First-principles data

r2SCAN run on Rb2MnO4 in Pnma, #62 (remark: the magnetic order is undecided) finished: total spin moment per formula unit = 1.00 μB